First-principles data

Task: estimate the r2SCAN meta-GGA result for Sr4YZn5 (space group P4/mmm).
Answer: E_above_hull 66 meV/atom, cohesive energy 2.07 eV atom⁻¹, total DOS at the Fermi energy 0.70 per eV per atom, unenhanced Sommerfeld coefficient γ 16.5 mJ/(mol K²) and density 4.60 g cm⁻³

Task: estimate the r2SCAN meta-GGA result for Sn$_2$ZnAu$_8$ (space group No. 12).
Answer: E_above_hull 41 meV/atom, cohesive energy 3.28 eV atom⁻¹, total DOS at the Fermi energy 0.29 per eV per atom, unenhanced Sommerfeld coefficient γ 7.5 mJ/(mol K²), density 14.71 g cm⁻³ and spin-orbit-corrected formation energy per atom -0.059 eV atom⁻¹

Q: What does PBEsol+DMFT give for Ni6In2N (space group Fm-3m)?
A: The electronic specific heat coefficient C$_{el}$/T is 11.790 mJ/(mol K²).

Task: estimate the PBEsol+DMFT result for dinickel trisulfide (Ni$_2$S$_3$) (space group No. 166) (at a pressure of 4.5 GPa).
Answer: electronic specific heat coefficient C$_{el}$/T 5.240 mJ/(mol K²)

Task: estimate the r2SCAN meta-GGA result for La8CoRuRh2 (space group P2/m).
Answer: E_above_hull 51 meV/atom, cohesive energy 4.81 eV atom⁻¹, total DOS at the Fermi energy 0.77 per eV per atom, unenhanced Sommerfeld coefficient γ 21.8 mJ/(mol K²) and density 6.37 g cm⁻³

Task: estimate the r2SCAN meta-GGA result for AmLa$_4$N$_5$ (space group No. 79).
Answer: E_above_hull 35 meV/atom, cohesive energy 5.64 eV atom⁻¹, total DOS at the Fermi energy 0.09 per eV per atom, unenhanced Sommerfeld coefficient γ 2.2 mJ/(mol K²), density 7.93 g cm⁻³ and spin-orbit-corrected formation energy per atom -1.477 eV atom⁻¹

Q: What does PBEsol+DMFT give for NbVSb4 (space group Cm)?
A: The electronic specific heat coefficient C$_{el}$/T is 2.772 mJ/(mol K²).

Task: estimate the PBEsol+DMFT result for Al$_2$CuNiCo (space group No. 156).
Answer: electronic specific heat coefficient C$_{el}$/T 9.395 mJ/(mol K²)

Task: estimate the PBEsol+DMFT result for TiHfSe$_2$Te$_2$ (space group No. 156) (+1% equibiaxial strain in (0001)).
Answer: electronic specific heat coefficient C$_{el}$/T 3.942 mJ/(mol K²)

Task: estimate the r2SCAN meta-GGA result for NiPt8 (space group I4/mmm).
Answer: E_above_hull 0.0 meV/atom, cohesive energy 5.61 eV atom⁻¹, total DOS at the Fermi energy 1.03 per eV per atom, unenhanced Sommerfeld coefficient γ 21.78 mJ/(mol K²), density 20.03 g cm⁻³ and spin-orbit-corrected formation energy per atom -0.033 eV atom⁻¹

Task: estimate the r2SCAN meta-GGA result for AgPdSr$_3$ (space group No. 14).
Answer: E_above_hull 36 meV/atom, cohesive energy 2.83 eV atom⁻¹, total DOS at the Fermi energy 0.57 per eV per atom, unenhanced Sommerfeld coefficient γ 6.75 mJ/(mol K²) and density 4.56 g cm⁻³

Q: What does r2SCAN meta-GGA give for Sc3NiRh2 (space group P4/mmm)?
A: The E_above_hull is 10 meV/atom, the cohesive energy is 5.46 eV atom⁻¹, the total DOS at the Fermi energy is 0.48 per eV per atom, the unenhanced Sommerfeld coefficient γ is 6.78 mJ/(mol K²) and the density is 6.80 g cm⁻³.

Q: What does PBEsol+DMFT give for NiRu$_2$TiSi$_2$ (space group No. 99)?
A: The electronic specific heat coefficient C$_{el}$/T is 7.422 mJ/(mol K²).

Task: estimate the PBEsol+DMFT result for RuCo$_8$ (space group No. 139).
Answer: electronic specific heat coefficient C$_{el}$/T 95.67 mJ/(mol K²)

Q: What does r²SCAN+rVV10, quasi-harmonic to first order, at constant pressure, with the electrons' part, if any give for Bi$_3$Pr$_4$ (space group No. 220)?
A: The heat capacity at constant pressure at 300 K (r2SCAN) is 179.2 J/(mol K).

Task: estimate the r2SCAN meta-GGA result for TiCo4Ge6 (space group I-42m).
Answer: E_above_hull 107 meV/atom, cohesive energy 4.38 eV atom⁻¹, total DOS at the Fermi energy 0.49 per eV per atom, unenhanced Sommerfeld coefficient γ 12.5 mJ/(mol K²) and density 7.57 g cm⁻³

Task: estimate the r2SCAN meta-GGA result for AuNdGe (space group No. 186) (remark: 4f levels left out).
Answer: E_above_hull 0.0 meV/atom, total DOS at the Fermi energy 0.26 per eV per atom, unenhanced Sommerfeld coefficient γ 1.86 mJ/(mol K²), density 10.08 g cm⁻³ and spin-orbit-corrected formation energy per atom -0.932 eV atom⁻¹

Task: estimate the PBEsol+DMFT result for a (010)-oriented surface of Ni$_3$TlO$_6$ (space group No. 12) (12.7 Å thick film).
Answer: electronic specific heat coefficient C$_{el}$/T 23.35 mJ/(mol K²)

Task: estimate the r²SCAN+rVV10 result for La$_6$Si$_2$AsTe$_3$ (space group No. 12).
Answer: E_above_hull 4 meV/atom, cohesive energy 5.36 eV atom⁻¹, total DOS at the Fermi energy 0.24 per eV per atom, unenhanced Sommerfeld coefficient γ 6.7 mJ/(mol K²), density 5.81 g cm⁻³ and spin-orbit-corrected formation energy per atom -1.559 eV atom⁻¹

Q: What does PBEsol+DMFT at 600 K with a fixed double counting give for In$_2$CrTi$_5$ (space group No. 140) (double counting: fixed, bands: pbesol, kelvin: 600)?
A: The relative DMFT spectral weight of the magnetic ions at the poorer gap edge (taken as 0 for no gap or a gap set by a wide band) is 0.00 % and the electronic heat capacity coefficient by DMFT is 27.2 mJ/(mol K²).

Q: What does r2SCAN meta-GGA give for Zr$_2$HfC$_3$ (space group No. 164)?
A: The molar heat capacity at constant volume at 50 K is 12.6 J/(mol K), the molar heat capacity at constant volume at 100 K is 43.2 J/(mol K), the molar heat capacity at constant volume at 200 K is 87.6 J/(mol K), the molar heat capacity at constant volume at 298 K is 112.8 J/(mol K), the molar heat capacity at constant volume at 600 K is 138.6 J/(mol K) and the molar heat capacity at constant volume at 1000 K is 145.2 J/(mol K).

Q: What does r2SCAN meta-GGA give for Pd$_5$NiS (space group No. 123)?
A: The E_above_hull is 61 meV/atom, the cohesive energy is 4.12 eV atom⁻¹, the total DOS at the Fermi energy is 0.50 per eV per atom, the unenhanced Sommerfeld coefficient γ is 8.19 mJ/(mol K²) and the density is 9.97 g cm⁻³.

Q: What does PBEsol+DMFT give for PbCo$_2$Ge$_2$ (space group No. 164)?
A: The electronic specific heat coefficient C$_{el}$/T is 16.380 mJ/(mol K²).

Q: What does r²SCAN+U give for Ca2MgFe(CO3)4 (space group P-1)?
A: The molar heat capacity at constant volume at 50 K is 46 J/(mol K), the molar heat capacity at constant volume at 100 K is 140 J/(mol K), the molar heat capacity at constant volume at 200 K is 250 J/(mol K), the molar heat capacity at constant volume at 298 K is 312 J/(mol K), the molar heat capacity at constant volume at 600 K is 412 J/(mol K) and the molar heat capacity at constant volume at 1000 K is 460 J/(mol K).

Q: What does r2SCAN meta-GGA give for Y2AgAu (space group P4/mmm)?
A: The E_above_hull is 12 meV/atom, the cohesive energy is 4.26 eV atom⁻¹, the total DOS at the Fermi energy is 0.56 per eV per atom, the unenhanced Sommerfeld coefficient γ is 5.32 mJ/(mol K²), the density is 8.58 g cm⁻³ and the spin-orbit-corrected formation energy per atom is -0.646 eV atom⁻¹.

Task: estimate the r2SCAN meta-GGA result for Ag$_3$Ba$_2$Ge (space group No. 25).
Answer: E_above_hull 55 meV/atom, cohesive energy 3.11 eV atom⁻¹, total DOS at the Fermi energy 0.69 per eV per atom, unenhanced Sommerfeld coefficient γ 9.78 mJ/(mol K²) and density 6.29 g cm⁻³

Q: What does PBEsol+DMFT give for PtPd$_2$Co$_2$ (space group No. 107)?
A: The electronic specific heat coefficient C$_{el}$/T is 109.75 mJ/(mol K²).

Task: estimate the PBEsol+DMFT result for a (110)-oriented film of Cr$_2$W$_6$V$_3$ (around 8 Å in thickness, indices relative to the ordered structure's axes, outermost Cr exchanged for Mo).
Answer: electronic specific heat coefficient C$_{el}$/T 24.72 mJ/(mol K²)

Q: What does PBEsol+DMFT give for Zr2NbC2 (space group C2/c)?
A: The electronic specific heat coefficient C$_{el}$/T is 5.020 mJ/(mol K²).

Task: estimate the r2SCAN meta-GGA result for Ti$_4$MnSe$_8$ (space group No. 12).
Answer: E_above_hull 0.0 meV/atom, cohesive energy 4.53 eV atom⁻¹, total DOS at the Fermi energy 0.36 per eV per atom, unenhanced Sommerfeld coefficient γ 11.0 mJ/(mol K²) and density 5.21 g cm⁻³

Task: estimate the PBEsol+DMFT result for AgNiCoSb$_4$ (space group No. 12).
Answer: electronic specific heat coefficient C$_{el}$/T 10.570 mJ/(mol K²)

Q: What does r2SCAN meta-GGA give for Cu7GaSi2 (space group I4/mmm)?
A: The E_above_hull is 75 meV/atom, the cohesive energy is 3.95 eV atom⁻¹, the total DOS at the Fermi energy is 0.27 per eV per atom, the unenhanced Sommerfeld coefficient γ is 6.4 mJ/(mol K²) and the density is 7.23 g cm⁻³.